Simulation summary

We ran r²SCAN+rVV10 shifted to the HSE06 gap on C6H8CdClO3P (No. 15) and found that its refractive index at long wavelengths is 1.77, its electronic permittivity is 3.12, its refractive index at 589 nm is 1.80, its birefringence at long wavelengths is 0.178, its birefringence at 589 nm is 0.203 and its Abbe number is 28. We ran r²SCAN+rVV10 shifted to the HSE06 gap on Fr2PtH4 (I4/mmm) and found that its refractive index at long wavelengths is 1.83, its electronic permittivity is 3.34, its refractive index at 589 nm is 1.89, its birefringence at long wavelengths is 0.002, its birefringence at 589 nm is 0.020 and its Abbe number is 18. When bodieite (Bi2(SO4)(TeO3)2) is calculated with r²SCAN shifted to the HSE06 gap, the refractive index at long wavelengths is 2.03, the electronic permittivity is 4.13, the refractive index at 589 nm is 2.08, the birefringence at long wavelengths is 0.113, the birefringence at 589 nm is 0.127 and the Abbe number is 29. When Sr3VN3 (No. 176) is calculated with r²SCAN shifted to the HSE06 gap, the refractive index at long wavelengths is 2.54, the electronic permittivity is 6.47, the refractive index at 589 nm is 2.55, the birefringence at long wavelengths is 0.444, the birefringence at 589 nm is 0.396 and the onset of direct absorption at 1 per μm is 1.63 eV. When AgBi4F13 (No. 82) is calculated with r²SCAN shifted to the HSE06 gap+SOC, the refractive index at long wavelengths is 1.82, the electronic permittivity is 3.31, the refractive index at 589 nm is 1.85, the birefringence at long wavelengths is 0.014, the birefringence at 589 nm is 0.017 and the Abbe number is 39. When Na3PdH5 (P4/mbm) is calculated with r²SCAN shifted to the HSE06 gap, the refractive index at long wavelengths is 1.92, the electronic permittivity is 3.67, the refractive index at 589 nm is 2.00, the birefringence at long wavelengths is 0.033, the birefringence at 589 nm is 0.030 and the Abbe number is 14. When RaEuZr2O6 (No. 123) is calculated with r²SCAN shifted to the HSE06 gap, the refractive index at long wavelengths is 2.05, the electronic permittivity is 4.22, the refractive index at 589 nm is 2.15, the birefringence at long wavelengths is 0.007, the birefringence at 589 nm is 0.021 and the onset of direct absorption at 1 per μm is 2.37 eV. When CsAgBe2F6 (C2/c) is calculated with r²SCAN shifted to the HSE06 gap, the refractive index at long wavelengths is 1.47, the electronic permittivity is 2.17, the refractive index at 589 nm is 1.48, the birefringence at long wavelengths is 0.016, the birefringence at 589 nm is 0.017 and the Abbe number is 88. When C4H2OS4 (P21/c) is calculated with r²SCAN+rVV10 shifted to the HSE06 gap, the refractive index at long wavelengths is 2.07, the electronic permittivity is 4.28, the refractive index at 589 nm is 2.15, the birefringence at long wavelengths is 0.420, the birefringence at 589 nm is 0.489 and the Abbe number is 15. We ran r²SCAN shifted to the HSE06 gap on CdAl2Se2S2 (No. 5) and found that its refractive index at long wavelengths is 2.26, its electronic permittivity is 5.12, its refractive index at 589 nm is 2.36, its birefringence at long wavelengths is 0.044, its birefringence at 589 nm is 0.053 and its Abbe number is 17. When Ba3CaGe2O8 (No. 164) is calculated with r²SCAN shifted to the HSE06 gap, the refractive index at long wavelengths is 1.81, the electronic permittivity is 3.29, the refractive index at 589 nm is 1.84, the birefringence at long wavelengths is 0.059, the birefringence at 589 nm is 0.062 and the Abbe number is 47. We ran r²SCAN+rVV10 shifted to the HSE06 gap on PbRhH2F8 (No. 12) and found that its refractive index at long wavelengths is 1.75, its electronic permittivity is 3.05, its refractive index at 589 nm is 1.62, its birefringence at long wavelengths is 0.218, its birefringence at 589 nm is 0.212 and its onset of direct absorption at 1 per μm is 1.91 eV. We ran r²SCAN shifted to the HSE06 gap on RaGa2Sb2O7 (R32) and found that its refractive index at long wavelengths is 1.83, its electronic permittivity is 3.35, its refractive index at 589 nm is 1.87, its birefringence at long wavelengths is 0.070, its birefringence at 589 nm is 0.085 and its Abbe number is 26. When LiRaFeF6 (No. 149) is calculated with r²SCAN+U shifted to the HSE06 gap, the refractive index at long wavelengths is 1.49, the electronic permittivity is 2.23, the refractive index at 589 nm is 1.51, the birefringence at long wavelengths is 0.010, the birefringence at 589 nm is 0.011 and the Abbe number is 60. We ran r²SCAN shifted to the HSE06 gap on gallium oxide (No. 160) and found that its refractive index at long wavelengths is 1.91, its electronic permittivity is 3.66, its refractive index at 589 nm is 1.95, its birefringence at long wavelengths is 0.058, its birefringence at 589 nm is 0.053 and its Abbe number is 37. Experiment gives Ga2O3 (β, C2/m) a refractive index of 1.95 (at 589 nm) and an electronic permittivity of 3.57. We ran r²SCAN+rVV10 shifted to the HSE06 gap on Sr8AgBi5 (I-4) and found that its refractive index at long wavelengths is 3.40, its electronic permittivity is 11.5, its refractive index at 589 nm is 3.49, its birefringence at long wavelengths is 0.129, its birefringence at 589 nm is 0.517 and its onset of direct absorption at 1 per μm is 1.30 eV. When K2Ag(CO3)2 (No. 12) is calculated with r²SCAN shifted to the HSE06 gap, the refractive index at long wavelengths is 2.47, the electronic permittivity is 6.10, the birefringence at long wavelengths is 1.949, the birefringence at 589 nm is 0.244, the onset of direct absorption at 1 per μm is 1.88 eV and the computed onset above band gap is 0.02 eV. When NaHfO(PO4) (No. 15) is calculated with r²SCAN shifted to the HSE06 gap, the refractive index at long wavelengths is 1.71, the electronic permittivity is 2.94, the refractive index at 589 nm is 1.73, the birefringence at long wavelengths is 0.120, the birefringence at 589 nm is 0.129 and the Abbe number is 55. We ran r²SCAN+rVV10 shifted to the HSE06 gap on C19H15NO5 (P-1) and found that its refractive index at long wavelengths is 1.80, its electronic permittivity is 3.23, its refractive index at 589 nm is 1.86, its birefringence at long wavelengths is 0.287, its birefringence at 589 nm is 0.340 and its Abbe number is 17. We ran r²SCAN+U shifted to the HSE06 gap on CsLiMoF6 (No. 5) and found that its refractive index at long wavelengths is 1.50, its electronic permittivity is 2.25, its refractive index at 589 nm is 1.51, its birefringence at long wavelengths is 0.030, its birefringence at 589 nm is 0.032 and its onset of direct absorption at 1 per μm is 5.44 eV. We ran r²SCAN+rVV10 shifted to the HSE06 gap on Cs2MgBr4 (P21/m) and found that its refractive index at long wavelengths is 1.68, its electronic permittivity is 2.83, its refractive index at 589 nm is 1.71, its birefringence at long wavelengths is 0.011, its birefringence at 589 nm is 0.012 and its Abbe number is 38. We ran r²SCAN+rVV10 shifted to the HSE06 gap on GdSbI6 (No. 5) and found that its refractive index at long wavelengths is 2.34, its electronic permittivity is 5.47, its refractive index at 589 nm is 2.51, its birefringence at long wavelengths is 0.054, its birefringence at 589 nm is 0.079 and its Abbe number is 9.6. When CsYSe4 (No. 125) is calculated with r²SCAN+rVV10 shifted to the HSE06 gap, the refractive index at long wavelengths is 2.55, the electronic permittivity is 6.52, the refractive index at 589 nm is 2.82, the birefringence at long wavelengths is 0.485, the birefringence at 589 nm is 0.674 and the onset of direct absorption at 1 per μm is 2.47 eV. We ran r²SCAN+rVV10 shifted to the HSE06 gap on Bi2GeSe4 (No. 160) and found that its refractive index at long wavelengths is 4.71, its electronic permittivity is 22.2, its refractive index at 589 nm is 5.43, its birefringence at long wavelengths is 0.186, its birefringence at 589 nm is 0.250 and its onset of direct absorption at 1 per μm is 0.47 eV.